DFT results

1. LiSrN (Pnma): r²SCAN+rVV10 unit-cell volume (12 atoms) 196.4 Å³, volume per atom 16.37 Å³
2. CaZnSi (P-6m2): MACE-MPA-0 (machine-learned potential) unit-cell volume 64.62 Å³, number of atoms in the cell 3
3. Hg3SSe2 (P-3m1): r2SCAN meta-GGA volume of the unit cell (Z = 1) 137.4 Å³, volume per atom 22.89 Å³
4. tetragonal TiYAl₂O₆ (P4/mmm): MACE-MPA-0 (machine-learned potential) conventional cell volume 99.38 Å³, number of formula units Z 1
5. tetragonal HfTiGa₄Al₆ (I4̄2m): r2SCAN meta-GGA conventional cell volume 413.7 Å³, number of formula units Z 2, volume per atom 17.24 Å³
6. RbYS2 (R-3m): DFT (PBE) unit-cell volume (hexagonal axes) 331.2 Å³, number of formula units Z 3
7. KSn2Sb2 (R-3m): rev-vdW-DF2 unit cell volume (hexagonal axes) 506.6 Å³, number of formula units Z 3
8. orthorhombic AgGa₂AsS₂ (F222): r2SCAN meta-GGA unit cell volume 532.8 Å³, number of formula units Z 4
9. tetragonal CsZn₄AsP₂ (P4/mmm): r2SCAN meta-GGA unit cell volume 176.0 Å³, number of atoms in the cell 8
10. cubic ZrAl₃: r2SCAN meta-GGA volume of the unit cell (4 atoms) 68.20 Å³
11. Dy2MgTiO6 (P21/c): DFT (PBEsol) conventional cell volume 222.4 Å³, number of atoms in the cell 20, volume per atom 11.12 Å³
12. zinc-blende CdTe (F-43m): Stillinger-Weber (force field) unit cell volume 271.8 Å³, number of formula units Z 4, volume per atom 33.98 Å³
13. Sr2PbZrO6 (Fm-3m): SCAN cell volume V (40 atoms) 588.9 Å³
14. triclinic SrInO₂(NO₂) (P1̄): r2SCAN meta-GGA conventional cell volume 384.2 Å³, number of atoms in the cell 28
15. LaAu (Pnma): r2SCAN meta-GGA unit cell volume (8 atoms) 220.9 Å³
16. LiGa3 (Pm-3m): BLYP unit cell volume (4 atoms) 76.58 Å³
17. monoclinic Mg₃CdO₄ (C2/m): DFT (PBEsol) cell volume 165.5 Å³, number of atoms in the cell 16
18. Mg5SeS4 (R-3m): r2SCAN meta-GGA unit cell volume (hexagonal axes) 544.8 Å³, number of formula units Z 3
19. cubic Ag₃Hg (Pm3̄m): r2SCAN meta-GGA cell volume (4 atoms) 73.20 Å³
20. orthorhombic CaYIr₂Ga (Imm2): HSE06 hybrid DFT conventional cell volume (10 atoms) 201.6 Å³
21. monoclinic Ti₂S₃ (C2/m): r²SCAN+rVV10 conventional cell volume 690.8 Å³, number of formula units Z 8
22. tetragonal Eu₂ZnGe₂OS₆ (P4̄2₁m): DFT (PBEsol) volume of the unit cell (Z = 2) 519.1 Å³
23. CoAl7 (C2/m): PET-OMat-S (machine-learned potential) unit-cell volume 241.4 Å³, number of formula units Z 2
24. hexagonal Ga₅BN₆ (P6̄2m): rev-vdW-DF2 unit cell volume (Z = 1) 153.9 Å³